Calculated properties

We ran r2SCAN meta-GGA on orthorhombic CaNi₃Zn₂ [Cmmm] and found that its bulk modulus K is 112 GPa.
When monoclinic Ge₂Si₃C₃ [Pm] is calculated with r2SCAN meta-GGA, the mean atomic volume is 13.0 Å^3/atom.
When triclinic Ga₂Al₂BAs₅ [P1] (P1-type order, 63% pairs of dissimilar atoms) is calculated with DFT (PBEsol) (remark: doubtful: it relaxed to a cell whose proportions differ from the given one's by over 8%), the directional harmonic mean hole mass ⟨1/mh*⟩⁻¹ is 0.162 m_0 and the relative energy taking the Cm atomic ordering with 58% unlike-species pairs as zero is -0.045 meV atom⁻¹.
We ran r2SCAN+rVV10 on tetragonal Zr₄Cu₂Si₅S₃ [P4mm] and found that its ΔEf is -0.97 eV per atom.